Simulation summary

BeHgS2 [Pna21]
functional: DFT (r2SCAN)
α_e: 0.871
electron-polaron binding energy E_b: 26 meV
polaron effective mass m*_p (electron): 0.29 mₑ
Fröhlich coupling constant α for holes: 1.61
polaronic binding energy of a hole: 49 meV
average ħω_LO: 30 meV